Computed values

According to GGA-PBE, hexagonal Gd2Pt17 (#187) has a total magnetic moment of 13.93 μB per formula unit.